First-principles data

β-SiB$_{3}$ was studied in DFT (r2SCAN), where its unit-cell volume (Z = 16) equals 651.5 Å³.
1T-HfTe2 [P-3m1] was studied in vdW-DF2, where its unit cell volume (3 atoms) equals 105.7 Å³.
alpha-Mg$_{2}$SiO$_{4}$ was studied in r²SCAN+rVV10, where its unit cell volume (28 atoms) equals 286.7 Å³.
Rb3Li2CuSb2 [R-3m] was studied in r²SCAN+rVV10, where its unit cell volume (hexagonal axes) equals 720.5 Å³, its number of formula units Z equals 3 and its volume per atom equals 30.02 Å³.
hexagonal Mg$_{3}$Zn$_{4}$Si$_{2}$ [P$\bar{6}$2m] was studied in PET-OMAD-S (machine-learned potential), where its volume of the conventional unit cell equals 148.1 Å³ and its number of formula units Z equals 1.
Within PBEsol+SOC, Ge-I is found to have a cell volume V of 185.3 Å³ and a number of atoms in the cell of 8.
Within LAK, tetragonal RhNiAs [P4/nmm] is found to have a cell volume of 81.99 Å³, a number of atoms in the cell of 6 and a volume per atom of 13.67 Å³.
orthorhombic Ni$_{2}$Pt$_{2}$Al$_{5}$Si$_{3}$ [Fmm2] was studied in DFT (r2SCAN), where its unit cell volume equals 729.2 Å³, its number of atoms in the cell equals 48 and its volume per atom equals 15.19 Å³.
trigonal Li$_{3}$Cu$_{5}$ [P3m1] was studied in DFT (PBEsol), where its unit cell volume equals 97.31 Å³ and its number of atoms in the cell equals 8.
Within DFT (r2SCAN), hexagonal TmMnO$_{3}$ [P6$_{3}$cm] is found to have a volume of the conventional unit cell of 356.7 Å³ and a number of atoms in the cell of 30.
orthorhombic La$_{2}$AlSi$_{2}$ [Immm] was studied in AM05, where its volume of the unit cell (Z = 2) equals 226.1 Å³.
Within DFT (LDA), trigonal Be$_{3}$CdZn$_{2}$Se$_{6}$ [P3m1] is found to have a volume of the conventional unit cell of 237.2 Å³, a number of atoms in the cell of 12 and a volume per atom of 19.77 Å³.
Within DFT (r2SCAN), tetragonal V$_{3}$Re$_{2}$Al [P4/mmm] is found to have a unit-cell volume of 84.00 Å³ and a number of atoms in the cell of 6.
tetragonal TiNb$_{2}$NiCu$_{6}$ [P4mm] was studied in AM05, where its unit cell volume equals 129.5 Å³ and its number of formula units Z equals 1.
VCo3 [R-3m] was studied in MEAM (force field), where its volume of the conventional unit cell (hexagonal axes, 36 atoms) equals 402.4 Å³.
Within MS1, alpha-V2O5 [Pmmn] is found to have a unit cell volume of 181.6 Å³ and a number of formula units Z of 2.
Sc2Y2AlN5 [R3m] was studied in DFT (PBEsol), where its unit cell volume (hexagonal axes, Z = 3) equals 355.2 Å³.
Within DFT (r2SCAN), trigonal GaAlN$_{2}$ [P3m1] is found to have a unit-cell volume of 87.13 Å³ and a number of formula units Z of 2.
monoclinic BaPd$_{4}$Ge [C2/m] was studied in DFT (r2SCAN), where its cell volume equals 477.8 Å³ and its number of formula units Z equals 4.
Within HSEsol, rhombohedral ordered Mg$_{0.5}$Zn$_{0.5}$Te [R3m] is found to have a unit cell volume (hexagonal axes) of 730.3 Å³ and a number of atoms in the cell of 24.
tetragonal KTiF$_{5}$ [P4/m] was studied in DFT (r2SCAN), where its unit cell volume equals 115.1 Å³ and its number of formula units Z equals 1.
Within r²SCAN+D3(BJ)-ATM, BiSbNb2O8 [I-4] is found to have a cell volume V of 310.3 Å³ and a number of formula units Z of 2.
Within DFT (r2SCAN), tetragonal NaVH$_{4}$ [P4/nmm] is found to have a cell volume (Z = 2) of 103.0 Å³.
Within r²SCAN+rVV10, orthorhombic Zn$_{2}$(AsO$_{4}$)(OH) [Pnnm] is found to have a volume of the unit cell (Z = 4) of 422.3 Å³.